Calculated properties

crystal, space group, theory, result
AsCeS, P4/nmm, MACE-MPA-0 (machine-learned potential), unit cell volume (6 atoms) 130.8 Å³
carborundum, Iba2, DFT-PBE, unit cell volume 162.6 Å³; number of formula units Z 8
Ag3Pt, Pm-3m, EAM (force field), unit cell volume (Z = 1) 63.72 Å³
Al2O6SrZr, I-42m, SevenNet-l3i5 (machine-learned potential), unit cell volume (20 atoms) 208.1 Å³; volume per atom 10.40 Å³
AsO4Rh, Cmmm, DFT-r2SCAN, unit cell volume 119.0 Å³; number of formula units Z 2
CoNi2Pd, R3m, EAM (force field), unit cell volume (hexagonal axes) 146.0 Å³; number of formula units Z 3
Cs2PbS4Zn2, C2/m, DFT-r2SCAN, unit cell volume (Z = 2) 502.0 Å³; volume per atom 27.89 Å³
Al3InP3Sb, Cm, GFN1-xTB (tight binding), unit cell volume 369.7 Å³; number of formula units Z 2; volume per atom 23.11 Å³
B2Co2MnNi, Fmm2, r²SCAN+rVV10, unit cell volume (24 atoms) 214.2 Å³
Ta5VNi2, P-4m2, DFT-r2SCAN, unit cell volume (8 atoms) 125.3 Å³
Br5Cs2MoO, I4mm, DFT-PBEsol, unit cell volume 592.4 Å³; number of atoms in the cell 18; volume per atom 32.91 Å³
CuKP2Se5, P2_1/c, r²SCAN+rVV10, unit cell volume 915.5 Å³; number of formula units Z 4
AlGe3Mo2, P1, DFT-r2SCAN, unit cell volume (18 atoms) 269.1 Å³
BeCd2STe2, I-4m2, DFT-PBEsol, unit cell volume (12 atoms) 321.0 Å³
Co2O9Te2, Fdd2, PBE+U, unit cell volume (Z = 8) 1223 Å³; volume per atom 11.76 Å³
N2TiV, R-3m, optPBE-vdW, unit cell volume (hexagonal axes) 110.7 Å³; number of formula units Z 3
HfN2Ru, P-3m1, SevenNet-0 (machine-learned potential), unit cell volume (Z = 2) 94.94 Å³
Ag2MgY, Fm-3m, DFT-r2SCAN, unit cell volume (Z = 4) 337.3 Å³
Al3As5BGa, R3m, DFT-PBEsol, unit cell volume (hexagonal axes) 628.9 Å³; number of atoms in the cell 30
CaO6Sn2Sr, R-3, DFT-HSE06, unit cell volume (hexagonal axes) 840.0 Å³; number of formula units Z 6
AlTa2, I4/mcm, DFT-r2SCAN, unit cell volume (Z = 4) 205.0 Å³
Bi2O4SeTh, P4/mmm, DFT-r2SCAN, unit cell volume (Z = 1) 138.4 Å³
BaCdMoO6Sr, F-43m, vdW-DF-C09, unit cell volume 562.4 Å³; number of formula units Z 4
Bi2Ga4SeSn, I-42m, DFT-r2SCAN, unit cell volume 471.4 Å³; number of formula units Z 2
Bi2Sb2Se3Te3, Cm, r²SCAN+D3(BJ)-ATM, unit cell volume 622.8 Å³; number of atoms in the cell 20; volume per atom 31.14 Å³
CoInO4, P2_1/c, DFT-r2SCAN, unit cell volume (12 atoms) 127.0 Å³
cobalt monoaluminide, Pmmn, MACE-MPA-0 (machine-learned potential), unit cell volume 49.31 Å³; number of atoms in the cell 4; volume per atom 12.33 Å³
rubidium hydride, R3m, PET-OMat-S (machine-learned potential), unit cell volume (hexagonal axes) 330.0 Å³; number of formula units Z 6; volume per atom 27.50 Å³
Cs5GdO4, I-4, DFT-PBE, unit cell volume 599.8 Å³; number of atoms in the cell 20
AlBaPd, Pbcm, DFT-r2SCAN, unit cell volume (Z = 4) 301.3 Å³; volume per atom 25.11 Å³
Ca2SrTe3, P-3m1, DFT-PBEsol, unit cell volume 196.4 Å³; number of formula units Z 1; volume per atom 32.74 Å³
Ba2CrO5, C2/m, r²SCAN0, unit cell volume 577.0 Å³; number of atoms in the cell 32